Simulation summary

| compound | space group | method | remark | formation energy [eV per atom] | observed |
|---|---|---|---|---|---|
| tetragonal Mg5Pt4Zn4 | I4/m | r2SCAN | - | -0.63 | - |
| trigonal Co15Ni2Pd | P-31m | r2SCAN | - | 0.03 | - |
| monoclinic Hf2Ti4C3P3 | C2/c | r2SCAN | - | -1.14 | - |
| trigonal Ta2Nb2VN5 | P3m1 | rSCAN | doubtful: it includes the strain energy of another functional's geometry | -1.35 | - |
| cubic CaAcPt4 | F-43m | r2SCAN | - | -1.07 | - |
| CsRu(PO4)2 | R-3 | r2SCAN | - | -2.00 | - |
| rhombohedral AcHIBr | R3m | r2SCAN+rVV10 | - | -1.69 | - |
| cubic RhPt3 | Pm-3m | r2SCAN | - | -0.01 | - |
| tetragonal LaInTe | P4/nmm | PBEsol | - | -1.01 | - |
| CuAl2-type FeSn2 | - | r2SCAN | - | 0.12 | - |
| hexagonal Y3Mg3PtGe2 | P-62m | r2SCAN | - | -0.92 | - |
| Ti4VZn | C2/m | r2SCAN | - | -0.08 | - |
| monoclinic CaWN3 | C2/m | r2SCAN | - | -0.80 | - |
| Zr2Hf2PtSe10 | P3m1 | rev-vdW-DF2 | - | -1.16 | - |
| orthorhombic KLiO | Cmce | mBEEF | - | -1.63 | - |
| A-type Gd2O3 | - | PBEsol | - | -3.56 | Gd2O3 (Ia-3): formation enthalpy = -1818 kJ/mol |